DFT results

When a trigonal SrMg2As2(0001)/B3 AlSb(111)B heterostructure is calculated with r2SCAN+rVV10 with HSE06 band edges, the valence-band offset (SrMg2As2 minus AlSb) is 0.473 eV and the conduction-band offset (SrMg2As2 minus AlSb) is 0.777 eV.

When a cubic ErAuSn(110)/tetragonal AlInAs2(112) [zincblende (110)] heterostructure is calculated with r2SCAN+rVV10 with HSE06 band edges (remark: 4f levels left out), the valence-band offset (ErAuSn minus AlInAs2) is 0.91 eV and the conduction-band offset (ErAuSn minus AlInAs2) is -0.46 eV.

We ran r2SCAN+rVV10 with HSE06 band edges on an antifluorite Na2Te(110)/zinc-blende BN(110) heterostructure and found that its valence-band offset (Na2Te minus BN) is 1.72 eV and its conduction-band offset (Na2Te minus BN) is -1.35 eV.

We ran r2SCAN+rVV10 with HSE06 band edges on a monoclinic Y2GeO5(20-1)/trigonal HfSe2(0001) heterostructure and found that its valence-band offset (Y2GeO5 minus HfSe2) is -2.67 eV and its conduction-band offset (Y2GeO5 minus HfSe2) is 2.19 eV.